First-principles data

Task: estimate the GGA-PBEsol result for PbGe4SiN8 (R3m) (remark: doubtful).
Answer: mean high-frequency relative permittivity 7.582, average lattice thermal conductivity at 300 K 12.53 W/mK, κL (⊥ c, 300 K) 11.16 W/mK, phonon thermal conductivity along the c-axis at 300 K 15.28 W/mK, average κL at 300 K (isotopically pure) 12.76 W/mK and orientationally averaged refractive index in the long-wavelength limit 2.754

Q: What does GGA-PBEsol give for Cd2TaN3 (Cmc21)?
A: The hole eff. mass (directional harmonic avg.) is 1.336 m₀.

Task: estimate the HSE result for In2SnS5 (P1).
Answer: mean atomic volume 31 Å³/atom

Task: estimate the r²SCAN result for In3PAsSb (Pm) (+2% biaxial strain parallel to (001)).
Answer: length of lattice vector a 7.747 Å, unit-cell edge length b 4.459 Å, cell length c 10.60 Å, ρ_calc 5.189 g/cm³, mean nearest-neighbour distance 2.650 Å and minimum distance from As to its nearest neighbors 2.632 Å

Q: What does r²SCAN+SOC give for holes in SrErCuS3 (Cmcm)?
A: The 300 K Seebeck coefficient when doped to 1e+18 carriers per cubic centimeter is 531 uV/K, the 300 K Seebeck coefficient when doped to 1e+19 carriers per cubic centimeter is 337 uV/K, the 300 K Seebeck coefficient when doped to 1e+20 carriers per cubic centimeter is 174 uV/K and the 300 K Seebeck coefficient when doped to 1e+21 carriers per cubic centimeter is 71 uV/K.

Task: estimate the r²SCAN result for LaScNiP2 (P63mc).
Answer: interband absorption onset energy 0.49 eV, opaque-surface solar absorptance α_sol 54 %, visible light transmittance of a 10 nm film 31 %, spectral width of the hyperbolic regime 0.00 eV and mean imaginary dielectric constant ε₂ due to interband transitions at wavelengths of 800 to 2500 nm 13

Task: estimate the r²SCAN result for Ti5Fe4Ni (P4/mmm).
Answer: magnetization 0.12 T and spin polarization at EF 41 %

Task: estimate the r²SCAN result for AgAuZn2 (P4/mmm).
Answer: unscreened intraband plasma energy 9.15 eV, minimum principal-axis bare plasma energy ħω_p,min 9.02 eV, localized surface plasmon resonance quality factor −ε1/ε2 at 633 nm 1.1, opaque-surface solar absorptance α_sol 17 %, visible light transmittance of a 10 nm film 27 % and spectral width of the hyperbolic regime 0.00 eV

Task: estimate the r²SCAN result for TiNbCP (P-6m2).
Answer: ρλ along the worst axis 48.3 ×10⁻¹⁶ Ω m²

Q: What does r²SCAN give for the (100) Cu2SiSeTe2 surface (Cmc21) (12.2 Å thick film)?
A: The E_vac − E_VBM is 4.7 eV.

Task: estimate the r²SCAN+SOC result for the (10-10) YScN2 surface (R-3m) (3.8 Å thick film).
Answer: E_vac − E_VBM 3.6 eV

Q: What does GGA-PBEsol give for Pd replacing Mo (Pd(Mo)) in A15 Mo3Al (1 out of 24)?
A: The DOS within ~0.4 eV of EF is 0.535 states/eV per atom.

Q: What does HSE give for Ca2CuO3 (Immm) (-1% biaxial strain parallel to (100))?
A: The lowest q = 0 optical phonon frequency ν_opt (minus sign if imaginary) is 166.0 cm⁻¹.

Task: estimate the r²SCAN+rVV10 result for the (30-1) ordered Cd0.5Zn0.5Te surface (Cm) (CdTe (out of CdZnTe2) termination above CdZnTe2, from the bulk band edges).
Answer: E_vac − E_VBM 5.4 eV

Q: What does GGA-PBEsol give for Rb2Na3LiH6 (C2)?
A: The heat of formation is -0.2 eV/atom.

Q: What does r²SCAN+rVV10 give for Ag2InSbO6 (Fmmm)?
A: The mean atomic volume is 13 Å³/atom.

Task: estimate the r²SCAN result for Ti4MoRu3 (P4/mmm).
Answer: heat of formation -0.6 eV/atom

Task: estimate the r²SCAN result for BaGd2ZnO5 (Pnma).
Answer: total magnetic moment per atom 0.0 μ_B/atom

Task: estimate the PET-OMat-S (machine-learned potential) result for FeNi9Cu2 (P4/mmm).
Answer: single-crystal elastic constant C44 124.4 GPa, Voigt-Reuss-Hill Poisson ratio ν_VRH 0.303, longitudinal sound speed in the polycrystalline material 5.806 km/s, transverse sound velocity vt of the polycrystalline aggregate 3.088 km/s and ΘD (elastic) 462.3 K

Q: What does r²SCAN give for La3ScGa2 (Ibam)?
A: The minimum Sc–Ga interatomic distance is 2.97 Å and the minimum La–Ga interatomic distance is 3.14 Å.

Task: estimate the r²SCAN+rVV10 result for GeSbSe (Pnna) (at 600 K).
Answer: κph ∥ a 1.1 W/mK, b-axis lattice thermal conductivity 1.3 W/mK and κL,c 0.30 W/mK

Task: estimate the r²SCAN result for the (101) Hf2CuGe4 surface (Cmcm).
Answer: surface energy γ 1.5 J m⁻²

Task: estimate the vdW-DF-cx result for Mg3HgS4 (P-43m) (+1% biaxial strain in the (110) plane).
Answer: mean atomic volume 24 Å³/atom

Q: What does r²SCAN with HSE06 band edges give for Cl replacing O (Cl(O)) in Sr2CaO3 (P-3m1) (2d position, fractional coordinates 1/3, 2/3, 0.85, growth conditions that best promote this defect)?
A: The ΔEf(q = +1) with the Fermi energy at the VBM is -2.44 eV and the ΔEf(q = 0) with the Fermi energy at the VBM is 2.41 eV.